DFT results

We ran r2SCAN meta-GGA on Sc2FeIr9 [P4/mmm] and found that its maximum local spin magnetic moment μ_spin within a sphere is 3.22 Bohr magnetons.
We ran r2SCAN meta-GGA on Ba2Cu3O4F2 [I4/mmm] and found that its m*_DOS (electrons) is 2.3 mₑ, its effective density of states at the conduction band edge at 300 K is 8.5e+19 per cm³, its energy separation to the next conduction band of the same spin is 0.60 eV, its opposite-spin CB edge relative to the overall CB minimum is 0.03 eV, its hole eff. mass is 1.4 mₑ and its valence band DOS mass is 2.3 mₑ.
We ran r2SCAN meta-GGA on Mg2MnNbN4 [P2/m] and found that its average volume per atom is 10.1 Å3/atom.
When Be2AlGaSi2As6 [P1] is calculated with M05, the calculated electronic band gap is 2.38 eV.
When CsCaAsI6 [P312] is calculated with r²SCAN+rVV10, the NN As–I separation is 2.88 Å, the NN Ca–I separation is 3.10 Å and the NN Cs–I separation is 3.77 Å.
When Pt5TlSi [P4/mmm] is calculated with r2SCAN meta-GGA, the electric field gradient (EFG) V_zz at thallium nuclei is 7.16 ×10²¹ V/m², the (V_xx − V_yy)/V_zz at the Tl site is 0.00 and the (V_xx − V_yy)/V_zz at the Si site is 0.00.
We ran r2SCAN meta-GGA on Sr9Pb3N2 [P-3m1] and found that its magnetic moment per atom is 0.06 μ_B/atom.
We ran r2SCAN meta-GGA on CuMn4GaSe8 [F-43m] and found that its NN Cu–Se separation is 2.39 Å, its NN Ga–Se separation is 2.44 Å and its NN Mn–Se separation is 2.56 Å.
We ran r2SCAN meta-GGA on TiMo2AlC2 [P63/mmc] and found that its Drude plasma energy ħΩ_p is 3.32 eV, its rms Fermi velocity ⟨v_F²⟩^(1/2) is 3.21 ×10⁵ m/s, its ρλ is 15.5 ×10⁻¹⁶ Ω m², its ħω_p,min is 2.42 eV, its maximum plasma frequency is 3.69 eV and its electrical resistivity times electron mean free path (ρ·λ) for transport along the best axis is 12.2 ×10⁻¹⁶ Ω m².
We ran r2SCAN meta-GGA on Ti2Mo2C3(1 0 0) surface [C2/m] (terminated by half a layer of C, with TiMo beneath) and found that its scalar surface stress ½ Tr f (positive if tensile) is 0.2 N/m.
We ran r2SCAN meta-GGA on BiInTeO6 [P-31c] and found that its valence-band separation E_v1 − E_v2 is 0.81 eV.
When Ta5Ni4P4 [I4/m] is calculated with r2SCAN meta-GGA, the N(E_F) is 0.35 per eV per atom.